First-principles data

According to DFT-PBEsol, RbAgSc2S4 (P-6m2, #187) has a calculated band gap of 1.59 eV.
According to DFT-r2SCAN, LiPaGeS4 (Imma) has a volume of 24.2 Å³ per atom.
At the HSE06 with r2SCAN's spin-orbit shift level, 1L-antimonene/1L-ZnPS3 shows a calculated lower sheet's gap of 3.430 eV and a calculated upper sheet's gap of 1.466 eV.
According to r2SCAN+rVV10, C14H16N2O4 (Pc, #7) has a hole mass (along b) of 8.1 m_e.